DFT results

* IrGd5Te4 (I4/m, #87), (310)-oriented surface: r2SCAN+rVV10 γ_surf 0.8 J/m^2
* PrNHCl (Pnma, #62), (001)-oriented surface: r2SCAN+rVV10 γ_surf 0.4 J/m^2
* Ta4CuNa7Sb4O24 (P-4, #81), (100)-oriented surface: r²SCAN γ_surf 1.2 J/m^2
* Sn2Ge3SeTe4 (Imm2, #44), (100)-oriented surface, 8.4-Å-thick slab: SCAN (remark: doubtful: it includes the strain energy of another functional's geometry) γ_surf 0.3 J/m^2
* Zr2Te3 (R-3, #148), (11-20)-oriented surface: r2SCAN+rVV10 γ_surf 0.8 J/m^2
* Heusler SnZrPd2, (110)-oriented surface, SnZrPd2-terminated, with SnZrPd2 beneath: r²SCAN γ_surf 1.4 J/m^2
* Sn5La12S28 (P1, #1), (100)-oriented surface: r2SCAN+rVV10 γ_surf 0.7 J/m^2
* Hf2TiPt3Zn3 (Pnma), (120) surface: r²SCAN γ_surf 1.7 J/m^2
* Zn4Ag (Immm, #71), (001)-oriented surface, 13.6-Å-thick slab: r²SCAN γ_surf 1.2 J/m^2
* VCs2Se3 (C2/m, #12), (11-1)-oriented surface: r²SCAN γ_surf 0.1 J/m^2